Ga4ScLa in No. 191; r2SCAN; energy above hull: 49 meV/atom; cohesive energy: 3.89 eV/atom; states at Fermi level: 0.57 per eV per atom; unenhanced Sommerfeld coefficient: 7.98 mJ/(mol K²); density: 6.31 g/cm³
DyP5 in P21/m; r2SCAN; isochoric heat capacity (50 K): 26.4 J/(mol K); isochoric heat capacity (100 K): 63.0 J/(mol K); isochoric heat capacity (200 K): 108.0 J/(mol K); isochoric heat capacity (298 K): 126.6 J/(mol K); isochoric heat capacity (600 K): 143.4 J/(mol K); isochoric heat capacity (1000 K): 147.0 J/(mol K)
ordered Sr0.75Ca0.25Se in No. 221; PET-OMAD-S (machine-learned potential); mean linear thermal expansion coefficient at 300 K: 14.63 10⁻⁶/K; mean Grüneisen parameter at 300 K: 1.496; heat capacity at constant pressure at 300 K: 49.34 J/(mol K); entropy at 298.15 K: 80.08 J/(mol K)
AlOsMoLi in No. 216, (110) slab, 4.3 Å film; PBEsol+DMFT; electronic heat capacity coefficient γ: 6.764 mJ/(mol K²)
InAu3Ag4 in No. 71; r2SCAN; energy above hull: 14 meV/atom; cohesive energy: 3.12 eV/atom; states at Fermi level: 0.24 per eV per atom; unenhanced Sommerfeld coefficient: 4.56 mJ/(mol K²); density: 13.22 g/cm³; formation energy with spin-orbit coupling: -0.104 eV/atom
Ag-doped Cu6Sn5 (Ag on 6/12 Cu sites); r2SCAN; volume change on forming from the elements: -1.71 %; heat of formation: 0.00785 eV/atom; energy above competing phases: 0.041 eV/atom
γ-lithium orthovanadate (Li3VO4); r2SCAN; vibrational entropy (50 K): 4.8 J/(mol K); vibrational entropy (100 K): 22.4 J/(mol K); vibrational entropy (200 K): 73.6 J/(mol K); vibrational entropy (298 K): 122.4 J/(mol K); vibrational entropy (600 K): 236.8 J/(mol K); vibrational entropy (1000 K): 332.0 J/(mol K)
RhZnSi2 in No. 129; PBEsol+DMFT; electronic heat capacity coefficient γ: 2.776 mJ/(mol K²)
In4AuAg15 in No. 123; r2SCAN; energy above hull: 27 meV/atom; cohesive energy: 2.85 eV/atom; states at Fermi level: 0.29 per eV per atom; unenhanced Sommerfeld coefficient: 13.8 mJ/(mol K²); density: 10.4 g/cm³; formation energy with spin-orbit coupling: -0.046 eV/atom
Au5Ga2Bi2 in P-1; r2SCAN; energy above hull: 80 meV/atom; cohesive energy: 3.07 eV/atom; states at Fermi level: 0.36 per eV per atom; unenhanced Sommerfeld coefficient: 7.56 mJ/(mol K²); density: 12.22 g/cm³; formation energy with spin-orbit coupling: -0.026 eV/atom
Ti5NbZn4 in P4/mmm; r2SCAN; energy above hull: 38 meV/atom; cohesive energy: 3.75 eV/atom; states at Fermi level: 0.52 per eV per atom; unenhanced Sommerfeld coefficient: 12.3 mJ/(mol K²); density: 6.20 g/cm³
V2Sn in I4/mmm; PBEsol+DMFT; electronic heat capacity coefficient γ: 6.882 mJ/(mol K²)
Heusler GaTiRu2; r2SCAN; energy above hull: 0.0 meV/atom; cohesive energy: 5.71 eV/atom; states at Fermi level: 0.79 per eV per atom; unenhanced Sommerfeld coefficient: 7.48 mJ/(mol K²); density: 9.54 g/cm³
Y4OsBr4 in C2/c; r2SCAN+rVV10; isochoric heat capacity (50 K): 90.9 J/(mol K); isochoric heat capacity (100 K): 169.2 J/(mol K); isochoric heat capacity (200 K): 207.9 J/(mol K); isochoric heat capacity (298 K): 216.9 J/(mol K); isochoric heat capacity (600 K): 222.3 J/(mol K); isochoric heat capacity (1000 K): 224.1 J/(mol K)
MoLa3O7 in No. 19; r2SCAN+U; vibrational entropy (50 K): 21 J/(mol K); vibrational entropy (100 K): 72 J/(mol K); vibrational entropy (200 K): 174 J/(mol K); vibrational entropy (298 K): 256 J/(mol K); vibrational entropy (600 K): 429 J/(mol K); vibrational entropy (1000 K): 564 J/(mol K)
Rh5BaSb2 in No. 71; r2SCAN; energy above hull: 127 meV/atom; cohesive energy: 4.68 eV/atom; states at Fermi level: 0.61 per eV per atom; unenhanced Sommerfeld coefficient: 11.52 mJ/(mol K²); density: 9.58 g/cm³; formation energy with spin-orbit coupling: -0.381 eV/atom
Cd2HgTe2Se in No. 36; r2SCAN+rVV10, harmonic, at constant volume; harmonic heat capacity at 298 K by r2SCAN: 145.8 J/(mol K)
CuLaPH in No. 129; r2SCAN; energy above hull: 0.0 meV/atom; cohesive energy: 4.36 eV/atom; states at Fermi level: 0.05 per eV per atom; unenhanced Sommerfeld coefficient: 0.48 mJ/(mol K²); density: 6.12 g/cm³
In6ZrY5 in No. 12; r2SCAN; energy above hull: 30 meV/atom; cohesive energy: 3.95 eV/atom; states at Fermi level: 0.51 per eV per atom; unenhanced Sommerfeld coefficient: 14.5 mJ/(mol K²); density: 6.62 g/cm³
Al2Pd3Y in No. 194; r2SCAN+rVV10, harmonic; ratio of the lowest phonon gap's upper edge to its lower (1 if there is no gap) by r2SCAN: 1.45; zero-point energy by r2SCAN: 32.8 meV per atom; vibrational entropy at 298 K by r2SCAN: 194.4 J/(mol K)
ordered TiIn0.5Al0.5 in No. 123; PBEsol+DMFT; electronic heat capacity coefficient γ: 5.910 mJ/(mol K²)
BiNiTe in No. 156, (11-20) slab, 8.0 Å film; PBEsol+DMFT; electronic heat capacity coefficient γ: 3.606 mJ/(mol K²)
Sr3Pd4In4 in I-43m; r2SCAN; energy above hull: 55 meV/atom; cohesive energy: 3.51 eV/atom; states at Fermi level: 0.26 per eV per atom; unenhanced Sommerfeld coefficient: 6.7 mJ/(mol K²); density: 6.80 g/cm³
Mn2Cr in No. 164; r2SCAN; energy above hull: 29 meV/atom; cohesive energy: 3.29 eV/atom; states at Fermi level: 0.68 per eV per atom; unenhanced Sommerfeld coefficient: 4.80 mJ/(mol K²); density: 6.16 g/cm³